DFT results

At the DFT (PBEsol) level, LuGaAl$_2$O$_6$ [R3, #146] shows a unit cell volume (hexagonal axes) of 298.8 Å³ and a number of atoms in the cell of 30.
At the LDA+U level, LiBaPrTeO6 [F-43m] shows a volume of the conventional unit cell (Z = 4) of 482.2 Å³.
At the PET-OMat-S (machine-learned potential) level, VMo2Si3C6 [P3m1] shows a volume of the unit cell of 137.3 Å³ and a number of atoms in the cell of 12.
According to r2SCAN meta-GGA, Mo$_2$O$_3$ [R-3c, #167] has a volume of the conventional unit cell (hexagonal axes) of 315.2 Å³ and a number of formula units Z of 6.
At the r2SCAN meta-GGA level, monoclinic ZrO$_2$ [P2$_1$/c, #14] shows a cell volume of 141.7 Å³, a number of formula units Z of 4 and a volume per atom of 11.81 Å³.
At the r2SCAN meta-GGA level, Pd3Nb2Se8 [Pbam] shows a unit cell volume of 607.9 Å³ and a number of atoms in the cell of 26.
According to DFT (PBEsol), Rb4PdPtC4 [C2/m] has a unit cell volume of 515.2 Å³ and a number of atoms in the cell of 20.
At the r²SCAN+rVV10 level, Sr$_6$Bi$_2$SbI$_3$ [C2/m, #12] shows a unit cell volume (Z = 2) of 958.6 Å³.
At the r2SCAN meta-GGA level, BaV$_2$PbO$_6$ [P4/mmm, #123] shows a volume of the unit cell (Z = 1) of 119.4 Å³ and a volume per atom of 11.94 Å³.
According to r²SCAN+rVV10, HfTiSe$_2$Te$_2$ [Pm, #6] has a cell volume V of 158.6 Å³ and a number of atoms in the cell of 6.
At the HSE06 hybrid DFT level, Cu$_4$TaNb$_3$O$_{12}$ [C2, #5] shows a volume of the conventional unit cell of 562.3 Å³ and a number of formula units Z of 2.
At the DFT-LDA level, ScPd2Ga [Fm-3m] shows a volume of the unit cell of 241.7 Å³ and a number of formula units Z of 4.
At the r2SCAN meta-GGA level, Cu$_2$MgIn$_2$S$_5$ [Cm, #8] shows a cell volume V of 430.4 Å³ and a number of formula units Z of 2.
At the DFT (PBEsol) level, CuO [I4/m] shows a conventional cell volume (Z = 8) of 180.0 Å³.
At the HSE06+D3 level, C$_4$H$_{10}$F$_4$SiS$_2$ [P2$_1$/c, #14] shows a unit cell volume of 846.9 Å³ and a number of atoms in the cell of 84.
According to DFT (PBE), Cu$_2$AuAl [Fm-3m, #225] has a cell volume (16 atoms) of 226.8 Å³ and a volume per atom of 14.17 Å³.
At the DFT (PBEsol) level, Pt$_2$CuGa [I4/mmm, #139] shows a unit-cell volume (Z = 2) of 110.0 Å³.
According to PET-OMat-S (machine-learned potential), Zr$_4$FePdP$_2$ [Pm, #6] has a conventional cell volume (8 atoms) of 140.4 Å³.
At the HISS+SOC level, MoIr$_2$ [Cmcm, #63] shows a volume of the unit cell (Z = 4) of 169.5 Å³.
According to r2SCAN meta-GGA, InAgSe2 [P-421m] has a volume of the conventional unit cell (8 atoms) of 190.2 Å³.
At the PET-OMat-S (machine-learned potential) level, Na$_2$Li$_2$MoO$_4$ [C2/m, #12] shows a unit cell volume (Z = 2) of 215.1 Å³.
At the r²SCAN+SOC level, YTaC$_2$ [R-3m, #166] shows a volume of the conventional unit cell (hexagonal axes, 12 atoms) of 157.7 Å³ and a volume per atom of 13.14 Å³.
At the DFT-LDA level, GaCu2InO4 [C2/m] shows a cell volume V of 193.3 Å³, a number of formula units Z of 2 and a volume per atom of 12.08 Å³.
At the r2SCAN meta-GGA level, Lu3Y [P63/mmc] shows a volume of the unit cell of 243.3 Å³ and a number of formula units Z of 2.
At the optB86b-vdW level, B$_3$As$_2$Bi [P3m1, #156] shows a volume of the unit cell of 96.35 Å³ and a number of formula units Z of 1.
According to r2SCAN meta-GGA, Ga4NAs3 [Pmm2] has a unit cell volume (8 atoms) of 155.3 Å³ and a volume per atom of 19.41 Å³.
At the DFT (PBEsol) level, CuCd(SeO$_3$)$_2$ [P2$_1$/c, #14] shows a volume of the conventional unit cell of 566.0 Å³, a number of atoms in the cell of 40 and a volume per atom of 14.15 Å³.
According to DFT (PBEsol), Cd4HgS5 [R-3m] has a unit cell volume (hexagonal axes) of 597.1 Å³ and a number of formula units Z of 3.
According to HSE06 hybrid DFT, Y$_2$TeSe [P4mm, #99] has a volume of the conventional unit cell of 106.1 Å³, a number of formula units Z of 1 and a volume per atom of 26.54 Å³.
At the r²SCAN+U level, Ca$_2$CeMoO$_6$ [P2$_1$/c, #14] shows a unit-cell volume (Z = 2) of 267.6 Å³.
According to HSE06 hybrid DFT, AgAuAl$_2$Se$_4$ [I-4, #82] has a unit cell volume of 392.4 Å³ and a number of formula units Z of 2.
According to MACE-MPA-0 (machine-learned potential), Nb$_3$N$_2$ [R-3c, #167] has a volume of the conventional unit cell (hexagonal axes) of 379.2 Å³ and a number of atoms in the cell of 30.